Formula; Symmetry; Method; Result
cubic SnTe; -; DFT (r2SCAN); "volume of the unit cell 258.6 Å³; number of formula units Z 4"
monoclinic ordered Sn0.2Si0.8C; Cm, No. 8; PET-MAD-S 1.6 (machine-learned potential); "volume of the unit cell 227.5 Å³; number of atoms in the cell 20"
Ti4ZrV3Ge4; I-42m; PET-MAD-S 1.6 (machine-learned potential); volume of the unit cell (Z = 2) 381.9 Å³
HfSi3O8; C2/m; MACE-MPA-0 (machine-learned potential); "volume of the unit cell 216.7 Å³; number of atoms in the cell 24"
HfZrO4; Pc; DFT (PBEsol); "volume of the unit cell 137.6 Å³; number of atoms in the cell 12"
Te2BiAsCl2; Cm; r2SCAN+D3(BJ); volume of the unit cell (24 atoms) 726.3 Å³
cubic perovskite CsCdF3; -; DFT (r2SCAN); "volume of the unit cell (Z = 1) 90.37 Å³; volume per atom 18.07 Å³"
rhombohedral CuAl3; R-3m, No. 166; DFT (PBE); "volume of the unit cell (hexagonal axes) 182.4 Å³; number of formula units Z 3; volume per atom 15.20 Å³"